DFT results

Formula	Space group	Theory	Result
LiZnIn	Pnma	DFT-r2SCAN	volume of the unit cell (Z = 4) 216.7 Å³; volume per atom 18.06 Å³
B8Nb7O32Tc	I-42m	r²SCANh	unit cell volume 843.8 Å³; number of atoms in the cell 96; volume per atom 8.790 Å³
scandium sesquioxide (Sc2O3)	C2/m	WC	unit cell volume (Z = 4) 238.1 Å³
ordered Mg0.75Zn0.25Zr3	P4/mmm	DFT-r2SCAN	unit cell volume 351.5 Å³; number of atoms in the cell 16
Mn3Fe4Co	Pmm2	MEAM (force field)	cell volume (8 atoms) 95.11 Å³; volume per atom 11.89 Å³
dibismuth tritelluride (Bi2Te3)	Pnma	HSE06+D3	unit-cell volume 639.8 Å³; number of formula units Z 4
silver tetracyanoborate (AgBC4N4)	P-43m	DFT-r2SCAN	unit-cell volume 189.5 Å³; number of formula units Z 1
B2HLiO4	Pc	DFT-r2SCAN	unit cell volume (Z = 2) 113.6 Å³; volume per atom 7.100 Å³